First-principles data

Within r²SCAN with HSE06 band edges, Va_Sb in half-Heusler ScPdSb (remark: further charges may be stable) is found to have a (1+/0) CTL above the VBM of 0.11 eV and a (1+/0) CTL below the CBM of 0.36 eV.

Within r²SCAN, Sr2MgIr4Ge3 in P-4m2, no. 115 is found to have a Sr 4d partial density of states at the Fermi level per eV per Sr atom of 0.29, an Ir 5d partial density of states at the Fermi level per eV per Ir atom of 0.36, a Ge 4s partial density of states at the Fermi level per eV per Ge atom of 0.055 and a Ge 4p partial density of states at the Fermi level per eV per Ge atom of 0.26.

calcium oxide in P63/mmc, no. 194 (600 K) was studied in r²SCAN, where its lattice thermal conductivity along the a axis within a single 100 nm grain equals 9.2 W/(m K), its b-axis κ_ph within one 100 nm crystallite equals 9.2 W/(m K) and its c-axis κ_ph within one 100 nm crystallite equals 20 W/(m K).

InBSbAs in Pmm2, no. 25 was studied in r²SCAN+D4 (remark: doubtful: it includes the strain energy of another functional's geometry), where its heat of formation equals 0.24 eV per atom.